Calculated properties

PET-OMat-S (machine-learned potential) predicts that YScInN3 (Imm2) has a unit-cell volume of 157.6 Å³, a number of atoms in the cell of 12 and a volume per atom of 13.13 Å³. r2SCAN+rVV10 predicts that AgAuS (P21/m) has a conventional cell volume (Z = 2) of 131.3 Å³. optB86b-vdW predicts that GaOF (P41212) has a cell volume of 136.7 Å³ and a number of formula units Z of 4. DFT-r2SCAN gives Ti3Si2N6 (R-3m) a unit cell volume (hexagonal axes, 33 atoms) of 332.0 Å³. DFT-PBE predicts that FNiPSn (P4/mmm, tetragonal) has a unit cell volume of 69.71 Å³ and a number of atoms in the cell of 4. DFT-PBE predicts that SrNp3As3 (R3c) has a cell volume (hexagonal axes) of 1058 Å³ and a number of atoms in the cell of 42. DFT-r2SCAN gives CsF₆NaTc (P3̄1c, trigonal) a conventional cell volume of 363.1 Å³ and a number of atoms in the cell of 18. DFT-r2SCAN gives Ag₅NiTi₄ (P4/mmm, tetragonal) a unit cell volume of 164.2 Å³ and a number of atoms in the cell of 10. SevenNet-0+D3(BJ) (machine-learned potential) predicts that AsBi₅Se₄Te₅ (P3m1, trigonal) has a unit cell volume of 451.7 Å³ and a number of formula units Z of 1. DFT-r2SCAN predicts that Hf3NbAl2 (C2/m) has a conventional cell volume (12 atoms) of 228.7 Å³. PET-OMAD-S (machine-learned potential) predicts that Al₃As₂In₃N₄ (P3m1, trigonal) has a conventional cell volume (12 atoms) of 200.3 Å³ and a volume per atom of 16.69 Å³. DFT-HSE06 predicts that YZn2Sn2 (P4/nmm) has a cell volume (10 atoms) of 228.9 Å³.